DFT results

formula, space group, theory, remark, result
PtCu3, Pmm2, DFT-PBEsol, -, volume of the conventional unit cell (4 atoms) 49.83 Å³; volume per atom 12.46 Å³
Mo2Sc, P6_3/mmc, DFT-r2SCAN, -, volume of the conventional unit cell 217.1 Å³; number of atoms in the cell 12
SSc2Zn, Cmcm, DFT-PBEsol, -, volume of the conventional unit cell 287.3 Å³; number of atoms in the cell 16; volume per atom 17.96 Å³
Cu2HgS3SeSn, Cm, DFT-HSE06, -, volume of the conventional unit cell (16 atoms) 357.7 Å³
CuHg2InTe4, Cm, DFT-PBEsol, -, volume of the conventional unit cell (16 atoms) 510.1 Å³
Cu2Ag2Sn, P4/m, r2SCAN+rVV10, -, volume of the conventional unit cell (10 atoms) 157.7 Å³
Gd3InSi, Cmmm, DFT-r2SCAN, -, volume of the conventional unit cell 540.2 Å³; number of formula units Z 4
Nb6TiV, P4/mmm, DFT-r2SCAN, -, volume of the conventional unit cell (8 atoms) 138.6 Å³; volume per atom 17.33 Å³
hexagonal gallium(III) sulfide, -, DFT-PBEsol, -, volume of the conventional unit cell 640.5 Å³; number of atoms in the cell 30
AgH8Li2N4Na, C2, PET-MAD-S 1.6 (machine-learned potential), -, volume of the conventional unit cell 314.1 Å³; number of formula units Z 2
AsBaPd, P-6m2, PET-OMAD-S (machine-learned potential), -, volume of the conventional unit cell 76.34 Å³; number of formula units Z 1; volume per atom 25.45 Å³
Pb3SnSTe3, P4/mmm, SevenNet-l3i5 (machine-learned potential), -, volume of the conventional unit cell 262.4 Å³; number of formula units Z 1
BSc3N4, Imm2, PET-MAD-S 1.6 (machine-learned potential), -, volume of the conventional unit cell 196.4 Å³; number of formula units Z 2; volume per atom 12.28 Å³
Cu2HgS4Sn, C2, PET-OMat-S (machine-learned potential), -, volume of the conventional unit cell (Z = 2) 350.0 Å³
LaMg2O6Ta, C2/m, DFT-r2SCAN, -, volume of the conventional unit cell (20 atoms) 268.8 Å³; volume per atom 13.44 Å³
NbSiTi, P-62m, DFT-PBE, -, volume of the conventional unit cell (9 atoms) 143.7 Å³; volume per atom 15.97 Å³
SrCaAg2P2, P-3m1, DFT-PBEsol, -, volume of the conventional unit cell 127.8 Å³; number of formula units Z 1
Au2PbSb, P4/mmm, DFT-HSE06, -, volume of the conventional unit cell (4 atoms) 97.29 Å³
orthorhombic BaBr2, Pnma, rVV10, -, volume of the conventional unit cell (12 atoms) 411.8 Å³
Cd3MgTe4, I-42m, HSEsol, -, volume of the conventional unit cell (16 atoms) 541.0 Å³
AlGaP2, P-4m2, MS2, -, volume of the conventional unit cell (4 atoms) 82.45 Å³; volume per atom 20.61 Å³
Ba2MgBr6, P-3m1, DFT-PBE, -, volume of the conventional unit cell 316.8 Å³; number of atoms in the cell 9
BaCu2Al3, P6/mmm, DFT-PBEsol, -, volume of the conventional unit cell 112.3 Å³; number of atoms in the cell 6; volume per atom 18.71 Å³
Na6OTe2, P-3m1, DFT-HSE06, -, volume of the conventional unit cell (Z = 1) 209.8 Å³; volume per atom 23.31 Å³
In2Te, Cmcm, DFT-r2SCAN, -, volume of the conventional unit cell 368.4 Å³; number of atoms in the cell 12; volume per atom 30.70 Å³
Ag2ScZn, Fm-3m, DFT (LDA), -, volume of the conventional unit cell (16 atoms) 260.6 Å³
P8S16Se7WZn8, Cm, r2SCAN+D4, -, volume of the conventional unit cell 1684 Å³; number of atoms in the cell 80
Cl3Na2, R-3c, MACE-MPA-0 (machine-learned potential), doubtful: it relaxed to a cell whose proportions differ from the given one's by over 8%, volume of the conventional unit cell (hexagonal axes) 774.7 Å³; number of atoms in the cell 30; volume per atom 25.82 Å³
NbN (niobium nitride), I4_1md, MACE-MPA-0 (machine-learned potential), -, volume of the conventional unit cell 88.02 Å³; number of formula units Z 4
2H epsilon-gallium selenide, -, PBE+D3(BJ), -, volume of the conventional unit cell 195.4 Å³; number of formula units Z 4; volume per atom 24.42 Å³
Ge2Mg2Y, I4/mmm, PET-OMat-S (machine-learned potential), -, volume of the conventional unit cell 213.6 Å³; number of formula units Z 2; volume per atom 21.36 Å³
PdYZn4, R3m, DFT-HSE06, -, volume of the conventional unit cell (hexagonal axes) 306.7 Å³; number of atoms in the cell 18; volume per atom 17.04 Å³